DFT results

At the r2SCAN meta-GGA level, LaRh2GeSb (space group P4/nmm) shows a Rh–Ge nearest-neighbor distance of 2.49 angstrom, a Rh–Sb nearest-neighbor distance of 2.60 angstrom and a La–Ge nearest-neighbor distance of 3.26 angstrom. According to r2SCAN meta-GGA, MgIrAsO6 (space group P-31c, No. 163) has an As–O nearest-neighbor distance of 1.84 angstrom, an Ir–O nearest-neighbor distance of 1.96 angstrom and a Mg–O nearest-neighbor distance of 2.13 angstrom. At the r2SCAN meta-GGA level, TiCo5Ga2 (space group I4/mmm, No. 139) shows a NN Co–Co separation of 2.48 angstrom, a Ti–Co nearest-neighbor distance of 2.48 angstrom and a Co–Ga nearest-neighbor distance of 2.50 angstrom. According to r2SCAN+U+rVV10, TlScVCl6 (space group P-31c) has a Sc–Cl nearest-neighbor distance of 2.49 angstrom, a V–Cl nearest-neighbor distance of 2.49 angstrom and a Tl–Cl nearest-neighbor distance of 3.15 angstrom. According to r2SCAN meta-GGA, Ba5Sr5Ca2 (space group C2/m) has a Sr–Ca nearest-neighbor distance of 4.14 angstrom, a Ba–Sr nearest-neighbor distance of 4.15 angstrom and a NN Ba–Ba separation of 4.17 angstrom. At the r2SCAN meta-GGA level, YCuSi (space group P-6m2, No. 187) shows a Cu–Si nearest-neighbor distance of 2.32 angstrom and an Y–Cu nearest-neighbor distance of 3.08 angstrom. According to r2SCAN meta-GGA, SrRuZn3 (space group C2/m) has a NN Zn–Zn separation of 2.47 angstrom, a Ru–Zn nearest-neighbor distance of 2.50 angstrom and a Sr–Zn nearest-neighbor distance of 3.19 angstrom. According to r2SCAN meta-GGA, AgAl3 (space group R-3m, No. 166) has a NN Al–Al separation of 2.80 angstrom and an Ag–Al nearest-neighbor distance of 2.81 angstrom. According to r2SCAN+rVV10, K2CrNpSe4 (space group P2/m) has a Cr–Se nearest-neighbor distance of 2.66 angstrom, a Np–Se nearest-neighbor distance of 2.88 angstrom and a K–Se nearest-neighbor distance of 3.17 angstrom. According to r2SCAN meta-GGA, Li3BaFeN3 (space group R-3, No. 148) has a Fe–N nearest-neighbor distance of 1.72 angstrom, a Li–N nearest-neighbor distance of 2.04 angstrom and a Ba–N nearest-neighbor distance of 2.73 angstrom. At the r2SCAN+U+rVV10 level, K2MnGeBr6 (space group R-3, No. 148) shows a Mn–Br nearest-neighbor distance of 2.67 angstrom, a Ge–Br nearest-neighbor distance of 2.77 angstrom and a K–Br nearest-neighbor distance of 3.25 angstrom. According to r2SCAN+rVV10, C6H4CrErNO6 (space group P212121, No. 19) has a H–C nearest-neighbor distance of 1.08 angstrom, a C–O nearest-neighbor distance of 1.25 angstrom, a N–C nearest-neighbor distance of 1.34 angstrom, a NN C–C separation of 1.38 angstrom, a Cr–O nearest-neighbor distance of 1.58 angstrom and an Er–O nearest-neighbor distance of 2.24 angstrom. According to r2SCAN+U, Ca2VF8 (space group C2/m, No. 12) has a V–F nearest-neighbor distance of 1.77 angstrom and a Ca–F nearest-neighbor distance of 2.24 angstrom.